DFT results

* monoclinic C10H10Cl4I2N2O2U (space group C2/m): r2SCAN shifted to the HSE06 gap with spin–orbit coupling refractive index at long wavelengths 1.79, electronic permittivity 3.21, refractive index at 589 nm 1.84, birefringence at long wavelengths 0.347, birefringence at 589 nm 0.381, Abbe number 22
* monoclinic As2CaFeO7 (space group P21/c): r2SCAN+U shifted to the HSE06 gap refractive index at long wavelengths 1.77, electronic permittivity 3.15, refractive index at 589 nm 1.80, birefringence at long wavelengths 0.042, birefringence at 589 nm 0.044, onset of direct absorption at 1 per μm 4.64 eV
* rock-salt InN (space group Fm-3m): r2SCAN shifted to the HSE06 gap refractive index at long wavelengths 2.81, electronic permittivity 7.89, refractive index at 589 nm 3.09, onset of direct absorption at 1 per μm 1.84 eV, theoretical onset above band gap 0.88 eV, onset of direct absorption at 10 per μm 3.10 eV [expt.: InN (P63mc): refractive index 2.88 (long-wavelength limit), electronic permittivity 8.4 (direction not distinguished)]
* tetragonal F8Sr2Th (space group I4/mmm): r2SCAN shifted to the HSE06 gap refractive index at long wavelengths 1.46, electronic permittivity 2.13, refractive index at 589 nm 1.47, birefringence at long wavelengths 0.007, birefringence at 589 nm 0.007, Abbe number 93
* triclinic C4H12FeN10S4 (space group P-1): r2SCAN+rVV10 shifted to the HSE06 gap refractive index at long wavelengths 1.87, electronic permittivity 3.51, refractive index at 589 nm 1.92, birefringence at long wavelengths 0.191, birefringence at 589 nm 0.216, Abbe number 29
* cubic La2O7Pt2 (space group Fd-3m): r2SCAN shifted to the HSE06 gap with spin–orbit coupling refractive index at long wavelengths 2.41, electronic permittivity 5.83, refractive index at 589 nm 2.54, onset of direct absorption at 1 per μm 3.00 eV, theoretical onset above band gap 0.57 eV, onset of direct absorption at 10 per μm 3.91 eV
* monoclinic Cl6Cs3Ti (space group C2/c): r2SCAN+U+rVV10 shifted to the HSE06 gap refractive index at long wavelengths 1.71, electronic permittivity 2.92, refractive index at 589 nm 1.74, birefringence at long wavelengths 0.011, birefringence at 589 nm 0.013, Abbe number 34
* rhombohedral Ca2Fe3O24P6Sb (space group R3): r2SCAN+U shifted to the HSE06 gap refractive index at long wavelengths 1.71, electronic permittivity 2.91, refractive index at 589 nm 1.74, birefringence at long wavelengths 0.019, birefringence at 589 nm 0.016, Abbe number 28
* orthorhombic Ag2GdTbTe4 (space group Cmm2): r2SCAN+rVV10 shifted to the HSE06 gap refractive index at long wavelengths 3.08, electronic permittivity 9.47, refractive index at 589 nm 3.82, birefringence at long wavelengths 0.094, birefringence at 589 nm 0.098, onset of direct absorption at 1 per μm 1.92 eV
* monoclinic Cs2F7Np2O4P (space group P21/c): r2SCAN shifted to the HSE06 gap refractive index at long wavelengths 1.64, electronic permittivity 2.70, refractive index at 589 nm 1.66, birefringence at long wavelengths 0.015, birefringence at 589 nm 0.018, Abbe number 45
* Na2CaZn2Se4 (space group C2/m): r2SCAN+rVV10 shifted to the HSE06 gap refractive index at long wavelengths 2.26, electronic permittivity 5.10, refractive index at 589 nm 2.39, birefringence at long wavelengths 0.047, birefringence at 589 nm 0.059, onset of direct absorption at 1 per μm 2.81 eV
* monoclinic CaCl6NaTi (space group C2/c): r2SCAN+U+rVV10 shifted to the HSE06 gap refractive index at long wavelengths 1.75, electronic permittivity 3.07, refractive index at 589 nm 1.79, birefringence at long wavelengths 0.031, birefringence at 589 nm 0.035, onset of direct absorption at 1 per μm 2.89 eV
* monoclinic AuCl2Cs4H (space group P2/m): r2SCAN+rVV10 shifted to the HSE06 gap refractive index at long wavelengths 1.73, electronic permittivity 3.00, refractive index at 589 nm 1.79, birefringence at long wavelengths 0.006, birefringence at 589 nm 0.010, Abbe number 18
* monoclinic Cl3FU (space group C2/m): r2SCAN+rVV10 shifted to the HSE06 gap refractive index at long wavelengths 1.87, electronic permittivity 3.52, refractive index at 589 nm 1.92, birefringence at long wavelengths 0.117, birefringence at 589 nm 0.133, Abbe number 23
* monoclinic CaSe4Sn3 (space group Pm): r2SCAN+rVV10 shifted to the HSE06 gap refractive index at long wavelengths 4.09, electronic permittivity 16.7, refractive index at 589 nm 4.62, birefringence at long wavelengths 0.505, birefringence at 589 nm 0.940, onset of direct absorption at 1 per μm 0.80 eV
* rhombohedral AsCeNSn (space group R-3m): r2SCAN+rVV10 shifted to the HSE06 gap refractive index at long wavelengths 4.32, electronic permittivity 18.6, refractive index at 589 nm 4.18, birefringence at long wavelengths 0.566, birefringence at 589 nm 0.072, onset of direct absorption at 1 per μm 0.73 eV